Simulation summary

Fe2OF4·4H2O [C2/m] | r²SCAN+U+rVV10 | net moment per formula unit 0.00 μB
Cr5Ta3N4 [P4mm] | r2SCAN | net moment per formula unit 1.58 μB
Sc2Bi [I4/mmm] | r2SCAN | net moment per formula unit 1.57 μB
Sc10Ga3Sb3 [P-62m] | r2SCAN | net moment per formula unit 0.76 μB